First-principles data

We ran r2SCAN on NaICl2 (C2/c) (-1% biaxial strain in the (001) plane) (remark: without LO-TO splitting) and found that its maximum zone-center phonon frequency (no LO-TO splitting) is 264 1/cm.